GaNbSbO5 [P-1]
functional: r2SCAN+rVV10
cell volume (Z = 4): 404.8 Å³

Sb2Sr2CaZn2O8 [I4/mmm]
functional: PBE+D3(BJ)
cell volume: 429.3 Å³
number of atoms in the cell: 30

AgCuHfSe3 [Cmcm]
functional: PBEsol
cell volume (24 atoms): 472.7 Å³
volume per atom: 19.70 Å³

RuNiGe4 [R-3m]
functional: PBE
cell volume (hexagonal axes, Z = 3): 304.2 Å³

MgCd2Se2Te [P3m1]
functional: PBE
cell volume (6 atoms): 186.9 Å³

Cd4ZnTe5 [P1]
functional: PET-OMAD-S (machine-learned potential)
cell volume: 329.0 Å³
number of formula units Z: 1

HfTe [P-6m2]
functional: LDA
cell volume: 44.15 Å³
number of formula units Z: 1
volume per atom: 22.07 Å³

Mg2ZnPN [P4/mmm]
functional: HSE06
cell volume: 69.90 Å³
number of atoms in the cell: 5
volume per atom: 13.98 Å³

Mg5In [R32]
functional: LDA
cell volume (hexagonal axes, Z = 3): 383.9 Å³

Zn4Hg4TeSSe6 [Pm]
functional: PBEsol
cell volume (16 atoms): 411.3 Å³

Ba2ZrSi2O8 [Immm]
functional: r2SCAN
cell volume: 792.0 Å³
number of formula units Z: 4

neptunium (Np) [Pnma]
functional: LDA+SOC
cell volume (8 atoms): 140.0 Å³

NbTa7 [P4/mmm]
functional: r2SCAN+rVV10
cell volume (8 atoms): 143.0 Å³

LiAl(BH4)4 [I-4]
functional: r2SCAN+rVV10
cell volume (Z = 2): 385.4 Å³

SiSn [P3m1]
functional: GFN1-xTB (tight binding)
cell volume (6 atoms): 161.9 Å³

CdHg3S2Te2 [Amm2]
functional: r2SCAN
cell volume: 487.3 Å³
number of formula units Z: 2